Simulation summary

DFT-r2SCAN predicts that hexagonal SrScSi4N7 in P6_3mc has an ωLO,max of 1064 cm^-1.
r2SCAN+U and HSE06 gives monoclinic Ca2TaMoO6 in C2/m an ωLO,max of 766 cm^-1.